At the LDA+SOC level, the tungsten selenide WSe$_4$ (space group P4/mcc, #124) (remark: doubtful) shows a density of states within about 0.2 eV of the Fermi level of 0.512 states/eV per atom.